Calculated properties

Task: estimate the r²SCAN result for AuBe5-type ZrNi5 (space group F-43m).
Answer: magnetic moment 1.6 μB/formula unit

Q: What does GGA-PBE give for alpha-Cs3Sb2Cl9 (space group P-3m1)?
A: The magnetic moment per formula unit is 0.00 μB.

Q: What does r2SCAN+rVV10 give for tetragonal Sr2ZnTeO6 (space group I4/m, #87)?
A: The total magnetic moment is 0.00 μB/formula unit.

Task: estimate the r2SCAN+rVV10 result for monoclinic Cs2KYBr6 (space group C2/c, #15).
Answer: net magnetisation 0.00 μB per formula unit